We ran r²SCAN+rVV10 with HSE06 band edges on single-layer BiOBr in contact with ZrSiSe (remark: this method failed a lab check: a barrier's change between two contacts, against spectra) and found that its hole barrier is 3.04 eV.

When orthorhombic BiVO₄(010) covered by β-Ta₂N(101̄0) is calculated with r²SCAN+rVV10 with HSE06 band edges (remark: this method failed a lab check: a barrier's change between two metals on one substrate), the hole barrier is 3.15 eV.